r2SCAN+U gives MnTiSnO6 [P42nm] a mean Bader charge (Mn) of 2.07 e, a mean Bader charge (Ti) of 2.43 e, a mean Bader charge (Sn) of 2.62 e and a mean Bader charge (O) of -1.19 e. r2SCAN meta-GGA gives Sr2Rh3CuGa4 [P-4m2] a mean Bader charge (Sr) of 1.39 e, a mean Bader charge (Rh) of -1.04 e, a mean Bader charge (Cu) of -0.27 e and a mean Bader charge (Ga) of 0.15 e. r2SCAN+rVV10 gives K3Bi5Cu2S10 [Pnnm] a mean Bader charge (K) of 0.82 e, a mean Bader charge (Bi) of 1.36 e, a mean Bader charge (Cu) of 0.46 e and a mean Bader charge (S) of -1.02 e. r2SCAN+U predicts that Cl2MnO6Rb2V2 [Iba2] has a mean Bader charge (Rb) of 0.89 e, a mean Bader charge (Mn) of 1.53 e, a mean Bader charge (V) of 2.26 e, a mean Bader charge (O) of -1.04 e and a mean Bader charge (Cl) of -0.80 e. r2SCAN meta-GGA gives the Ta-Ru-Rh compound Ta3RuRh2 [Imma] a mean Bader charge (Ta) of 1.12 e, a mean Bader charge (Ru) of -1.15 e and a mean Bader charge (Rh) of -1.11 e. r2SCAN+rVV10 predicts that La6SbAs3Se2 [C2/m] has a mean Bader charge (La) of 1.63 e, a mean Bader charge (Sb) of -1.64 e, a mean Bader charge (As) of -1.76 e and a mean Bader charge (Se) of -1.42 e. r2SCAN meta-GGA gives BPZr3 [Cmcm] a mean Bader charge (Zr) of 1.35 e, a mean Bader charge (B) of -2.18 e and a mean Bader charge (P) of -1.88 e. r2SCAN meta-GGA gives the Zr-Au-Zn compound Zr3AuZn3 [Imm2] a mean Bader charge (Zr) of 1.22 e, a mean Bader charge (Au) of -1.43 e and a mean Bader charge (Zn) of -0.74 e. r2SCAN meta-GGA gives CuNiGeS4 [Imma] a mean Bader charge (Cu) of 0.60 e, a mean Bader charge (Ni) of 0.81 e, a mean Bader charge (Ge) of 1.41 e and a mean Bader charge (S) of -0.71 e. r2SCAN+rVV10 gives BaAu2AlSe4 (barium gold aluminum selenide) [I222] a mean Bader charge (Ba) of 1.49 e, a mean Bader charge (Au) of 0.06 e, a mean Bader charge (Al) of 2.22 e and a mean Bader charge (Se) of -0.96 e. r2SCAN meta-GGA gives MgGa3Sn [Pmmn] a mean Bader charge (Mg) of 1.51 e, a mean Bader charge (Ga) of -0.50 e and a mean Bader charge (Sn) of -0.01 e. r2SCAN meta-GGA gives BaCaO8S2 [P-3m1] a mean Bader charge (Ba) of 1.72 e, a mean Bader charge (Ca) of 1.70 e, a mean Bader charge (S) of 4.11 e and a mean Bader charge (O) of -1.45 e.